First-principles data

BaLa4Pt4Au (Cmcm) / r2SCAN+rVV10 / unit-cell volume: 1051 Å³ / number of atoms in the cell: 40
ScTiCN (R3m) / PBE / unit-cell volume (hexagonal axes): 130.3 Å³ / number of atoms in the cell: 12
AgCuZnSiS4 (Pc) / HSE06 / unit cell volume: 628.2 Å³ / number of formula units Z: 4 / volume per atom: 19.63 Å³
Pd3ZnO6 (Cmmm) / PET-OMAD-S (machine-learned potential) / conventional cell volume (Z = 2): 217.3 Å³